DFT results

We ran DFT-r2SCAN on tetragonal YCo4Ga8 [I4/mmm] and found that its g(EF) is 0.46 per eV per atom. We ran r2SCAN+rVV10 on monoclinic Cs2TlBi2 [C2/c] and found that its g(EF) is 0.22 per eV per atom.